1. PbInSrH [#156]: r2SCAN meta-GGA total magnetic moment per atom 0.00 μB per atom
2. kalicinite (potassium bicarbonate): r2SCAN+rVV10 total magnetic moment per atom 0.00 μB per atom
3. Bi2Na5K [#123]: r2SCAN+rVV10 total magnetic moment per atom 0.00 μB per atom
4. antimony trisulfide [#12]: r2SCAN meta-GGA total magnetic moment per atom 0.00 μB per atom
5. Lu2Co15Cu2 [C2/m]: r2SCAN meta-GGA total magnetic moment per atom 1.33 μB per atom
6. Ti2ZrBi4O12 [#41]: r2SCAN meta-GGA total magnetic moment per atom 0.00 μB per atom
7. Pt2Ca2Si [#15]: r2SCAN meta-GGA total magnetic moment per atom 0.00 μB per atom
8. Fe3Cs3O2Cl8 [#44]: r2SCAN+U total magnetic moment per atom 0.00 μB per atom
9. Mn2Mg2KAs3 [#99]: r2SCAN meta-GGA total magnetic moment per atom 0.00 μB per atom
10. HfNiBe [P-6m2]: DFT-LDA total magnetic moment per atom 0.00 μB per atom
11. Zn6MgGe4TeO18 [#143]: DFT (PBEsol) total magnetic moment per atom 0.00 μB per atom
12. BaTiO3 [P41]: r2SCAN meta-GGA total magnetic moment per atom 0.00 μB per atom